We ran r2SCAN+rVV10 on Tl2Ca4O5 (space group P-3m1) and found that its enthalpy of formation is -2.58 eV atom⁻¹.